Computed values

With r2SCAN with HSE06 band edges, we obtain for the S(O) defect in beta-SbO₂ (8f (0.19, 0.45, 0.68), growth conditions giving the lowest defect formation energy) an E_f(q = -2, E_F = E_VBM) of 8.50 eV.
Calculations on the C(Si) defect in melt-quenched amorphous O₆₂.₅Al₂₅Si₁₂.₅ with HSE (remark: this method missed its lab check; a learned potential made the glass; HSE06 spreads holes too much in silica) yield a standard deviation over sites of the vertical charge transition level above the VBM, charge -1 to 0 of 0.50 eV.
With r2SCAN+rVV10 with HSE06 band edges, we obtain for hexagonal GaN(101̄0) with a cubic AuZn(100) overlayer (remark: this method failed a lab check: a barrier's change between two metals on one substrate) an n-type SBH of 1.55 eV and a p-type SBH of 1.65 eV.
With r2SCAN with hybrid band edges, we obtain for the Sn₀.₆Zr₀.₄O₂/GaP heterojunction (remark: a learned potential made the glass; this method failed its lab check) a barrier height for electrons going from GaP to Sn₀.₆Zr₀.₄O₂ of -0.644 eV and a barrier height for holes going from GaP to Sn₀.₆Zr₀.₄O₂ of 2.68 eV.
Calculations on ordered Hf₀.₄Zr₀.₄Ti₀.₂O₂ (R3m, No. 160) with r²SCAN yield an a-axis length of 3.558 Å, a c-axis length of 43.12 Å, a mass density of 7.874 g cm⁻³ and a mean nearest-neighbour distance of 2.140 Å.
With HSE, we obtain for AgAl₅ (P3m1, No. 156) a density of states N(E) averaged over approximately E_F ± 0.4 eV of 0.324 states/eV per atom.
With HSE, we obtain for K₂S₃O₆ (Pnma, No. 62) a calculated bandgap of 5.07 eV.
Calculations on antifluorite K₂O with DD-RSH-CAM yield a calculated energy by which the lowest direct gap exceeds the band gap with the DD-RSH-CAM functional of 0.50 eV.
With r2SCAN+rVV10, we obtain for Fr₂TlAgI₆ (Fm3̄m, No. 225) a highest I NQR frequency of 278 MHz.
Calculations on ordered CaSn₀.₅Ge₀.₅As₂ (I4̄, No. 82) with GGA-PBEsol yield a lowest optical-branch frequency at the BZ center (negative for an imaginary mode) of 45.07 cm^-1.
With r²SCAN, we obtain for the (001) surface of Bi2NiCoO6 (P21/c) (ending in 2 O over NiCo) a workfunction of 5.90 eV.
Calculations on Li₄Co₃Sn₃Sb₂O₁₆ (Cm, No. 8) with r2SCAN+U yield a magnitude of the spin contribution to the cobalt magnetic moment in the presence of SOC of 2.56 μB.
With r²SCAN, we obtain for LaAg₃S₃ (R3̄, No. 148) an average on-site force constant of Ag of 36 N/m, an average on-site force constant of La of 113 N/m and an average on-site force constant of S of 93 N/m.
Calculations on LaAg₂GaSn (P4/nmm, No. 129) with r²SCAN yield a plasma energy of 4.69 eV, a root mean square (RMS) electron velocity on the Fermi surface of 7.22 ×10⁵ m/s, an interconnect figure of merit ρλ of 16.7 ×10⁻¹⁶ Ω m², a minimum plasma frequency of 4.00 eV, a largest intraband plasma frequency of 5.00 eV and a product of bulk resistivity and mean free path (ρ_0λ) along the optimal axis of 14.4 ×10⁻¹⁶ Ω m².
With HSE, we obtain for Gd on Si's site in amorphous Si2N2O (remark: this method missed its lab check in oxides; a learned potential made the glass) a standard deviation over sites of the vertical charge transition level above the VBM, charge 0 to -1 of 0.09 eV.
Calculations on MgPtF₆ (R3̄, No. 148) with r²SCAN yield a DOS effective mass m_d* of the conduction band of 11 m₀, a CB effective density of states at 300 K of 9.4e+20 cm⁻³, a gap to the next-higher conduction band of 0.12 eV, a hole mass of 5.3 m₀, a valence-band density-of-states effective mass of 12 m₀ and a N_v at 300 K of 9.8e+20 cm⁻³.
Calculations on Mo₄NiCuAl₁₀ (Pmmm, No. 47) with r2SCAN+rVV10 yield a density of states N(E) averaged over approximately E_F ± 0.4 eV of 0.423 states/eV per atom.
With HSE, we obtain for AgPd₂F₁₁ (Ibam, No. 72) a calculated bandgap of 0.99 eV.
With r²SCAN, we obtain for Zr₄NbTe₄ (I4/m, No. 87) a Zr-4d N(E_F) per eV per Zr atom of 0.77, a Nb-4d N(E_F) per eV per Nb atom of 0.46, a Te-5s N(E_F) per eV per Te atom of 0.004 and a Te-5p N(E_F) per eV per Te atom of 0.083.
With r²SCAN, we obtain for NbReMo₂Se₈ (Pmm2, No. 25) (+1.5% (010) biaxial strain) a density of states N(E) averaged over approximately E_F ± 0.4 eV of 0.396 states/eV per atom.
Calculations on ordered Hf₀.₇₅Ti₀.₂₅ (P6̄m2, No. 187) (slab: large) with r²SCAN (remark: −0.12 eV and −0.41 eV on other faces) yield an E_ads(Cl) − E_ads(OH) (r²SCAN) of -0.13 eV.
Calculations on WFeRuZn (F4̄3m, No. 216) with r²SCAN yield a magnetization M of 0.00 μB/atom.
With r²SCAN, we obtain for a VB contact to β-Ga₂O₃(001) an interfacial energy γ of 2.48 J/m².
Calculations on SrNi₂Si₂N (I4/mmm, No. 139) (+3% uniaxial deformation along [100], cell otherwise fixed) with DFT-LDA yield a calculated bandgap of 0.00 eV.